Calculated properties

Formula	Space group	Functional	Electronic band gap at the PBE0 level [eV]
norsethite BaMg(CO₃)₂	R3̄c, rhombohedral	PBE0	7.04